[r2SCAN] Fe₂MnMgC in P4/mmm: states at the Fermi level per eV per atom of its element (Mn 3d) = 0.39, states at the Fermi level per eV per atom of its element (Fe 3d) = 0.67, states at the Fermi level per eV per atom of its element (C 2p) = 0.18
[r2SCAN] Zn₆Ti₅Sc in C2/m: states at the Fermi level per eV per atom of its element (Sc 3d) = 0.40, states at the Fermi level per eV per atom of its element (Ti 3d) = 0.54, states at the Fermi level per eV per atom of its element (Zn 3d) = 0.006